Simulation summary

Within r²SCAN and r²SCAN+rVV10, LaY2ScSe6 (R3) is found to have a largest Pockels coefficient of 2.07 pm/V, a largest n3r of 36.8 pm/V and a largest n3r over the permittivity along the field of 2.11 pm/V.
orthorhombic Ta2Lu3NaRb4O12 (P21212) was studied in HSE06, on the structure from r²SCANh, where its electronic permittivity in HSE06 equals 3.11.
Within r²SCAN+rVV10, a neutral tellurium vacancy in cubic W4SiTe8 (F-43m) is found to have a change of the net moment by a vacancy of 0.00 μB.
orthorhombic AlInCa2 (Amm2) was studied in DFT-r2SCAN, where its interband ε2 (0.5 eV) equals 10, its interband ε2 (0.75 eV) equals 12, its interband ε2 (1 eV) equals 13, its interband ε2 (1.25 eV) equals 27, its interband ε2 (1.5 eV) equals 28 and its interband ε2 (2 eV) equals 15.
Within DFT-r2SCAN, the orthorhombic NiTaP2(0 1 1) surface (Pnma) (no spin) is found to have a surface energy of 1.6 J/m².
YScCu (I4mm) was studied in DFT-PBEsol, where its density of states within about 0.4 eV of the Fermi level equals 1.203 states/eV per atom.
Within DFT-r2SCAN, tetragonal In3PdCa4 (P4/mmm) is found to have a unscreened plasma energy of free electrons of 5.89 eV, a lowest plasmon of 10.69 eV, a plasmonic quality −ε1/ε2 at 633 nm of 1.0, a sunlight absorbed by an opaque piece of 31 %, a daylight through a 10 nm film of 45 % and a width of hyperbolic range of 0.00 eV.
Within DFT-r2SCAN, monoclinic Na2AsS3 (C2/m) is found to have a nearest neighbours (As–S) of 2.15 Å and a nearest neighbours (Na–S) of 2.89 Å.
tetragonal AlZn3Ca (I4mm) was studied in DFT-r2SCAN, where its volume equals 19 Å³ per atom.
orthorhombic Mn4Zr3Ge4 (Immm) was studied in DFT-r2SCAN, where its electrons per atom (filled shells, Ge 4p) equals 3.3 and its band centre from the Fermi level (filled shells, Ge 4p) equals -3.50 eV.
Within PET-OMat-S (machine-learned potential), cubic WV (Fd-3m) (-0.75% biaxial strain in the (111) plane) is found to have a lowest optical phonon at the zone centre (negative if imaginary) of 180.8 cm⁻¹.
Within DFT-r2SCAN, V4GaC3 (P63/mmc) is found to have a spin polarisation of the current, negative for the minority spin of 0.00 %, a lowest plasma frequency of any direction of 1.40 eV, a highest plasma frequency of any direction of 2.99 eV, a resistivity times mean free path of 22.2 10⁻¹⁶ Ω m², a resistivity times mean free path, along the best axis of 17.3 10⁻¹⁶ Ω m² and a resistivity times mean free path, along the worst axis of 52.3 10⁻¹⁶ Ω m².